With GGA-PBEsol, we obtain for rhombohedral Zr3NbC4 [R-3m] a cell volume (hexagonal axes, Z = 3) of 294.3 Å³.
With r2SCAN+U, we obtain for cubic SrCo3Pd4O12 [Im-3] a unit cell volume of 428.0 Å³ and a number of atoms in the cell of 40.